DFT results

Within DFT (r2SCAN), Al$_{4}$Nb$_{2}$Hf (#139) is found to have a modulus of rigidity (G) of 92.6 GPa, a Young's modulus of 227 GPa, a Poisson's ratio of 0.23, a volumetric mass density of 6.45 g cm⁻³, a B of 139 GPa and a Ranganathan–Ostoja-Starzewski anisotropy index of 0.22. MoO2Rb2S2 (C2/c) was studied in r²SCAN+rVV10, where its Rb-projected mean phonon frequency equals 80 cm-1, its Mo-projected mean phonon frequency equals 259 cm-1, its O-projected mean phonon frequency equals 418 cm-1 and its S-projected mean phonon frequency equals 218 cm-1. SnBa$_{5}$Cl$_{5}$ (#12) was studied in r²SCAN+rVV10, where its interband ε$_{2}$ at 3 eV equals 2.5 and its interband ε$_{2}$ at 5 eV equals 1.6. Er3AsS2 (Immm) was studied in Meep, on r²SCAN, where its extinction ratio of the wire grid at 248 nm equals 29.2 dB and its transmission of the wire grid at 248 nm equals 46 %. Within DFT (r2SCAN), SnCu$_{4}$P$_{10}$ (#160) (at 300 kelvin) is found to have a median free path ℓ of the phonons that carry heat of 9.2 nm, a median group velocity of heat-carrying phonons of 2.1 km/s and a median τ of heat-carrying phonons of 5.2 ps. Within DFT (r2SCAN), Pd$_{2}$MgSc (#123) (remark: metallic, and in good metals electrons carry most of the heat) is found to have an electronic thermal conductivity κ$_{e}$ at 300 K estimated using the Wiedemann-Franz law of 85 W/m-K, a Pugh's ratio B/G of 2.92, a longitudinal acoustic velocity of 4.78 km/s, a shear-wave speed c$_{s}$ of 2.32 km/s, an average sound velocity of 2.61 km/s, a Debye temp. of 303 K and a minimum lattice contribution to the thermal conductivity of 0.80 W/m-K. Within hybrid DFT (HSE06), Ni$_{2}$PdWGe$_{2}$ (#99) is found to have a theoretical energy gap of 0.00 eV. Within DFT (r2SCAN), PtKTeO$_{6}$ (#149) is found to have a Pt 5d contribution to N(E$_{F}$) in states per eV per Pt atom of 0.38, a Te 5s contribution to N(E$_{F}$) in states per eV per Te atom of 0.002, a Te 5p contribution to N(E$_{F}$) in states per eV per Te atom of 0.016 and an O 2p contribution to N(E$_{F}$) in states per eV per O atom of 0.11. Within r²SCAN+rVV10, Pnma ZrPtGe(100) on P63/mcm Ti5Si3(10-11) is found to have a closest atomic contact across the interface of 2.42 angstrom. TaLu$_{2}$LaO$_{7}$ (#63) ((001) biaxial strain, ε$_{∥}$ = +1.5%, ε$_{⊥}$ = 0) was studied in DFT (PBEsol), where its median optical transition energy equals 8.189 eV, its strain-induced change in total energy equals 6.271 meV per atom and its average in-plane stress (tensile positive) equals 5.358 GPa. IrLaSb$_{3}$ (#57) (gap: HSE06) was studied in Meep, on r²SCAN, where its mask's best-focus shift between two pitches equals 8.7 nm and its contrast for dense lines and spaces on the mask equals 93.4 %. Within DFT (r2SCAN), LiK$_{2}$BO$_{3}$ (#5) is found to have a principal component of the electric field gradient at the lithium site of 0.28 ×10²¹ V/m², an asymmetry parameter η of the Li EFG tensor of 0.32, an unsigned quadrupole coupling constant (QCC) of Li of 0.268 MHz, a highest zero-field quadrupole resonance frequency of the Li nuclei of 0.136 MHz, a principal component of the electric field gradient at the boron site of 2.59 ×10²¹ V/m² and an asymmetry parameter η of the B EFG tensor of 0.16. wurtzite magnesium oxide was studied in DFT (r2SCAN), where its r²SCAN bandgap excluding SOC equals 4.22 eV. As measured, MgO (Fm-3m) has a band gap of 7.7 eV (direct, optical). Within DFT (PBEsol), a neutral Ge interstitial in La2Co2GeSi (P4mm) (24-atom cell, from the pure elements) is found to have a ΔE$_{f}$ of 1.42 eV. Nb4CTe5 (C2/m) was studied in hybrid DFT (HSE06), where its bandgap calculated with spin–orbit coupling (SOC) equals 0.00 eV. Within DFT (PBEsol), Au$_{2}$Er (#139) is found to have a formation enthalpy of -0.91 eV atom⁻¹. Within DFT (PBEsol), RuAsSe (#14) (in the unit cell of FeAsSe) is found to have a lowest zone-center optical phonon frequency (negative if imaginary) of 119.4 cm-1. Within r²SCAN+rVV10, cubic CdS(110) with a Ti$_{3}$Al(20-21) overlayer is found to have a closest atomic contact across the interface of 2.35 angstrom and a dipole potential step across the interface of -0.27 eV. TiMg$_{6}$O$_{8}$ (#225) (uniaxially strained by +1% along [001]) was studied in hybrid DFT (HSE06), where its V/N equals 10.0 A^3/atom. C5H2AgN5 (Pna2_1) was studied in r²SCAN+rVV10, where its electron DOS mass m$_{de}$ equals 10 m_0, its effective density of states in the conduction band at 300 K equals 8.3e+20 cm^-3, its CB1–CB2 separation equals 0.00 eV, its hole effective mass m$_{p}$* equals 6.1 m_0, its hole DOS effective mass equals 8.0 m_0 and its effective density of states in the valence band at 300 K equals 5.6e+20 cm^-3. IrO$_{3}$ (iridium trioxide) (#182) was studied in DFT (r2SCAN), where its ρλ product along the least favorable axis equals 14.0 ×10⁻¹⁶ Ω m². Within DFT (r2SCAN), TaCrP (P4/nmm) is found to have a wavelength at the reflectance minimum of 630 nm and a dip reflectance of 55 %. P213 CoSi(100) on Im-3m Cs(100) was studied in r²SCAN+rVV10, where its work of interfacial separation equals 0.852 J m-2, its closest atomic contact across the interface equals 3.12 angstrom and its ΔΦ (CoSi relative to Cs) equals 2.55 eV. RbCdPO4 (P21/m) was studied in DFT (r2SCAN), where its principal component of the electric field gradient at the rubidium site equals -4.57 ×10²¹ V/m², its asymmetry parameter η of the Rb EFG tensor equals 0.57, its unsigned quadrupole coupling constant (QCC) of Rb equals 14.7 MHz, its highest zero-field quadrupole resonance frequency of the Rb nuclei equals 7.76 MHz, its principal component of the electric field gradient at the cadmium site equals -2.94 ×10²¹ V/m² and its asymmetry parameter η of the Cd EFG tensor equals 0.81. GaAlAsP (I212121) (temperature: 300, mass of: As, mass: 31.0) was studied in Boltzmann equation in the hybrid HSE06, with As's mass set to 31, where its relative coherence contribution to the lattice thermal conductivity at 300 K (BTE, HSE06, mass of one element modified) equals 0.27 %, its proportion of heat-carrying phonon scattering due to 4-phonon interactions at 300 K (Peierls-Boltzmann equation, HSE06 hybrid functional, one element assigned a different mass) equals 6.0 %, its 50% heat accumulation mean free path Λ$_{50}$ at 300 K from the Boltzmann transport equation (HSE06, mass substitution on one element) equals 454.7 nm, its a-axis phonon thermal conductivity κ$_{ph}$ at T = 300 K from HSE06 Boltzmann transport with one element's mass artificially changed equals 45.94 W/m-K, its BTE-calculated LTC along the b axis at 300 K using the HSE06 hybrid functional with one element assigned a different mass equals 45.70 W/m-K and its κ$_{ph}$ parallel to c at 300 K from the Peierls–Boltzmann equation at the HSE06 level, with one element assigned a different mass equals 38.07 W/m-K. Within r²SCAN+rVV10, Sn$_{2}$SiF$_{8}$ (#12) is found to have an in-plane electron effective mass of 5.1 m_0, an electron DOS mass m$_{de}$ of 3.3 m_0, an effective density of states in the conduction band at 300 K of 1.5e+20 cm^-3, a CB1–CB2 separation of 0.48 eV, a hole effective mass m$_{p}$* of 3.1 m_0 and an in-plane m$_{h}$* of 6.8 m_0. ordered In$_{0.5}$Al$_{0.5}$P$_{0.5}$As$_{0.5}$ (#160) (external pressure of 1 GPa) was studied in PET-OMAD-S (machine-learned potential), where its V/N equals 23.8 A^3/atom. Within DFT (r2SCAN), Ta$_{2}$Co$_{3}$S$_{8}$ (#55) is found to have a formation enthalpy of -0.78 eV atom⁻¹. Sn$_{2}$TlBr$_{6}$ (#12) was studied in r²SCAN+rVV10, where its formation enthalpy equals -0.77 eV atom⁻¹. La$_{6}$C$_{3}$F$_{2}$ (#12) was studied in DFT (r2SCAN), where its logarithmic volume derivative of the magnetic moment equals 0.47 and its B equals 64.1 GPa. Within r²SCAN+rVV10, the (103) surface of Sc3Bi2Se (Fddd) is found to have a surface energy per unit area of 0.60 J m-2. W$_{4}$MgO$_{12}$ (#1) was studied in r²SCAN+U, where its average second-order on-site IFC of Mg atoms equals 104 N/m, its average second-order on-site IFC of W atoms equals 598 N/m and its average second-order on-site IFC of O atoms equals 241 N/m.